1. Li₂Ti₃Pd₂AgIn₃ in Imm2, orthorhombic: HSEsol volume of the unit cell (22 atoms) 366.3 Å³